compound & symmetry & theory & bulk modulus B [GPa] \\
\hline
Zr2Pd2Cu2InAl & P-4m2 & r2SCAN & 145 \\
NaInSTe & Cc & MACE-MPA-0 (machine-learned potential) & 25 \\